At the PBEsol+DMFT level, cobalt(II) telluride in P4/nmm shows a maximum dynamically screened moment of a d shell in the paramagnetic state of 0.350 Bohr magnetons, a maximum instantaneous local moment of a d shell of 1.496 Bohr magnetons and a quasiparticle mass enhancement of 1.525.

At the r2SCAN+U level, Li2Mn(SO4)2 in P21/c shows a modulus of rigidity (G) of 26.2 GPa, an elastic modulus of 66.6 GPa, a Poisson's ratio of 0.27, a crystal density of 2.75 g/cm³, a B of 47.5 GPa and an AU of 0.37.

According to HSE, lanthanum tantalate in Cmc21 (+2.25% shear deformation between [001] and [100]) has an average nearest-neighbor distance of 2.019 Å, a d_min(O–first shell) of 1.901 Å and a longest O–X distance (X = first-shell neighbor) of 2.080 Å.

According to r2SCAN and r2SCAN+rVV10, AgGeInTe4 in I-4 (remark: signs depend on the cell's orientation) has an ionic part of the EO coefficient r41 of -1.00 pm/V, an ionic part of the EO coefficient r63 of -0.33 pm/V, an ionic part of the EO coefficient r51 of 1.36 pm/V and an ionic part of the EO coefficient r13 of 0.19 pm/V.